First-principles data

According to DFT-r2SCAN, rutile-type PdF2 (evaluated at temperature T = 300 K) has a 3rd-order/2nd-order force ratio in percent for thermal displacements with classical statistics of 24, a percentage of the inverse lifetime of heat-carrying phonons due to four-phonon collisions of 14 and a tunnelling contribution as a percentage of thermal conductivity of 1.
According to DFT-r2SCAN, LaScO2S (P4mm) has a C11 of 193 GPa, a C12 of 69.9 GPa, a C13 of 70.1 GPa, a C33 of 114 GPa, a C44 of 23.3 GPa and a C66 of 83.0 GPa.
At the DFT-r2SCAN level, Mg3Pt4Ga intermetallic (I4/mmm) shows a mean atoms-in-molecules (AIM) charge on Mg of 1.63 e, a mean atoms-in-molecules (AIM) charge on Pt of -1.39 e and a mean atoms-in-molecules (AIM) charge on Ga of 0.68 e.
At the DFT-r2SCAN level, GeSe2 (Fdd2) shows an electronic dielectric permittivity ε_el (r2SCAN meta-GGA) of 6.11.
According to r²SCAN+rVV10, ZnIn2Te2S2 (P1) has a C45 of 0.1 GPa, a C46 of 0.1 GPa and a C56 of -1.0 GPa.
At the r²SCAN+rVV10 level, As2S5 (Fdd2) shows a K_0 of 14 GPa.
According to DFT-r2SCAN, Y3AsS2 (11-20) (P-3m1) (t_film = 5.9 Å) has a surface energy σ of 1.24 J/m^2.
At the GW (G0W0 from PBEsol) level, ordered Mg0.2Cd0.8Se0.8S0.2 (P1) shows a calculated E_g of 1.73 eV.